DFT results

[PBEsol] Ni4SnSiO8 [F-43m], at 2 GPa: lowest zone-center optical phonon frequency (negative if imaginary) = 138.9 cm-1
[PET-MAD-S 1.6 (machine-learned potential)] MgAuZn2 [I4/mmm]: lowest zone-center optical phonon frequency (negative if imaginary) = 102.6 cm-1
[MACE-MPA-0 (machine-learned potential)] tetragonal BCCo2La4Zn2 [I4/mmm]: lowest zone-center optical phonon frequency (negative if imaginary) = -46.63 cm-1
[HSE06] orthorhombic Be4TiZr [Immm]: lowest zone-center optical phonon frequency (negative if imaginary) = 105.1 cm-1
[HSE06] BaMgOPo [P63mc], +3% biaxial strain in the (0001) plane: lowest zone-center optical phonon frequency (negative if imaginary) = 35.44 cm-1
[SevenNet-0 (machine-learned potential)] rhombohedral PtTe [R3m]: lowest zone-center optical phonon frequency (negative if imaginary) = 36.14 cm-1
[HSEsol] tetragonal AuMoV2 [P4/mmm]: lowest zone-center optical phonon frequency (negative if imaginary) = 123.4 cm-1
[PET-OMat-S (machine-learned potential)] LaY2In3 [P4/mmm]: lowest zone-center optical phonon frequency (negative if imaginary) = 64.47 cm-1
[GFN1-xTB (tight binding)] trigonal Al3InP4 [P3m1]: lowest zone-center optical phonon frequency (negative if imaginary) = 48.25 cm-1
[r2SCAN] CaNbOsGa [F-43m]: lowest zone-center optical phonon frequency (negative if imaginary) = 146.3 cm-1
[r2SCAN] B20 NiSi [P213], uniaxially strained by -1.2% along [001]: lowest zone-center optical phonon frequency (negative if imaginary) = 108.6 cm-1
[PBEsol] CrB-type SiZr, +3% equibiaxial strain in (010): lowest zone-center optical phonon frequency (negative if imaginary) = 140.8 cm-1